[rigid-ion Morse (force field)] Ge1 O6 Sn1 Zn2 (R3, No. 146): unit cell volume (hexagonal axes, 30 atoms) = 313.5 Å³
[r2SCAN meta-GGA] Al2 Eu1 Pd1 Zn1 (Fmm2, No. 42): volume of the conventional unit cell = 391.2 Å³, number of atoms in the cell = 20